First-principles data

optB88-vdW run on O₂Si (C222₁, #20) finished: volume of the unit cell (24 atoms) = 342.1 Å³
PET-OMat-S (machine-learned potential) run on Al₄NiPt₂Ru (Cmmm, #65) finished: unit-cell volume (16 atoms) = 219.1 Å³
DFT (PBEsol) run on CTi₂ (P3̄m1, #164) finished: unit cell volume = 38.83 Å³, number of formula units Z = 1
r2SCAN+rVV10 run on CuTaTe₄Zn (I222, #23) finished: volume of the conventional unit cell = 421.8 Å³, number of atoms in the cell = 14, volume per atom = 30.13 Å³
DFT-LDA run on BeNa₂Se₄Si (I4̄, #82) finished: cell volume V = 355.6 Å³, number of formula units Z = 2
DFT (PBE) run on CuRuZn₄ (P6/mmm, #191) finished: cell volume V = 82.64 Å³, number of formula units Z = 1
hybrid DFT (HSE06) run on AgNbZn₂ (P4/mmm, #123) finished: cell volume (4 atoms) = 64.01 Å³, volume per atom = 16.00 Å³
PET-OMAD-S (machine-learned potential) run on rock-salt FLi finished: cell volume V (Z = 4) = 64.12 Å³
MACE-MPA-0 (machine-learned potential) run on SSeSn₃Te (P3m1, #156) finished: conventional cell volume = 170.4 Å³, number of atoms in the cell = 6
DFT (r2SCAN) run on SiC4H12 (I-43m) finished: unit cell volume = 384.9 Å³, number of atoms in the cell = 34, volume per atom = 11.32 Å³
HSE06+D3 run on S₄Sb₆Te₅ (C2/m, #12) finished: cell volume V = 870.3 Å³, number of formula units Z = 2
AM05 run on In2F3 (C2/m) finished: volume of the unit cell = 372.3 Å³, number of formula units Z = 4
DFT (r2SCAN) run on AsCsF₆ (R3̄m, #166) finished: unit cell volume (hexagonal axes, Z = 3) = 426.0 Å³, volume per atom = 17.75 Å³
PET-OMAD-S (machine-learned potential) run on Pb4ZnTeSe4 (I4/m) finished: cell volume = 544.4 Å³, number of atoms in the cell = 20
DFT (r2SCAN) run on Li₄S₂Se (Cm, #8) finished: cell volume (14 atoms) = 252.7 Å³, volume per atom = 18.05 Å³
DFT (PBEsol) run on La₂STe₂ (P3̄m1, #164) finished: volume of the unit cell (Z = 1) = 172.5 Å³